Calculated properties

According to a learned potential, quasi-harmonic to first order, at constant pressure, without any electrons' part, on a structure that the potential relaxed and DFT didn't, Zr2TiN2 (C2/m) has a C_p at 300 K (MLIP) of 98.5 J/(mol K). At the a learned potential, quasi-harmonic to first order, at constant pressure, on a structure that the potential relaxed and DFT didn't level, Cs₄SnTe₄ (I-42m, #121) shows a C_p at 300 K (MLIP) of 226.8 J/(mol K). At the a learned potential, quasi-harmonic to first order, at constant pressure, without any electrons' part, on a structure that the potential relaxed and DFT didn't level, TaMo₂C₃ (P6₃/mmc, #194) shows a C_p at 300 K (MLIP) of 107.4 J/(mol K). At the a learned potential, quasi-harmonic to first order, at constant pressure, without any electrons' part, on a structure that the potential relaxed and DFT didn't level, Al2W3N6 (Cm) shows a C_p at 300 K (MLIP) of 182 J/(mol K). According to a learned potential, quasi-harmonic to first order, at constant pressure, without any electrons' part, on a structure that the potential relaxed and DFT didn't, Zn₂CoMn₉N₁₂ (Fmmm, #69) has a C_p at 300 K (MLIP) of 497 J/(mol K). According to a learned potential, quasi-harmonic to first order, at constant pressure, without any electrons' part, on a structure that the potential relaxed and DFT didn't, CuZr₂N₃ (R-3m, #166) has a C_p at 300 K (MLIP) of 114.6 J/(mol K). At the a learned potential, quasi-harmonic to first order, at constant pressure, without any electrons' part, on a structure that the potential relaxed and DFT didn't level, CuSn (P63/mmc) shows a C_p at 300 K (MLIP) of 49.6 J/(mol K). According to a learned potential, quasi-harmonic to first order, at constant pressure, on a structure that the potential relaxed and DFT didn't, Rb₆SrF₈ (Fm-3m, #225) has a C_p at 300 K (MLIP) of 368 J/(mol K).